DFT results

compound & space group & system & method & adsorption energy of H by HSE06 [eV] \\
\hline
wurtsalt ZnZrN2 & P3m1 & (11-20) surface & the study of adsorption in HSE06 (starting from r2SCAN's structures) & -0.10 \\